Calculated properties

1. monoclinic PbCd2ZnF8 (space group P2/m): DFT-r2SCAN volume 15.1 Å3/atom
2. monoclinic Na2Mn(AsO4)(CO3) (space group P21/m): r2SCAN+U shifted to the HSE06 gap theoretical absorption onset energy minus bandgap 0.29 eV, direct optical absorption onset E_onset at 10 μm⁻¹ 2.61 eV, direct-transition absorption coefficient α(589 nm) 0.00 per μm, ideal PCE at 0.5 μm absorber thickness (direct transitions only) 7.7 %
3. orthorhombic CuPdSbSe3 (space group P212121): DFT-r2SCAN me* 0.48 m_e
4. monoclinic TlTiSe2 (space group C2/c): DFT-r2SCAN magnetic moment per atom 0.25 μB/atom
5. Ba3Sc2HfO9 (space group P-3m1): DFT-r2SCAN net magnetization 0.11 T, spin polarization ratio at the Fermi level -100 %
6. trigonal HgPdCl6 (space group P-31c): DFT-HSE06 theoretical Eg (direct) 2.28 eV, theoretical band-gap energy (incl. SOC) 2.24 eV, theoretical minimum direct band gap with spin-orbit coupling 2.24 eV
7. trigonal AlSiTe3 (space group P-31m), for T = 300 K: r2SCAN+rVV10 upper cut-off frequency enclosing 50% of the integrated spectral thermal conductivity κ(ω) 45 1/cm, upper cut-off frequency enclosing 90% of the integrated spectral thermal conductivity κ(ω) 79 1/cm
8. tetragonal Zr3Pt4P4 (space group I-42m): DFT-r2SCAN me* 0.25 m_e